HSE06+D3 gives W₄(N₂H)(N₃)₂₃ in P1 a calculated band gap with spin-orbit coupling of 1.78 eV, a density of 2.49 g/cm³ and an energy above competing phases of 773 meV/atom.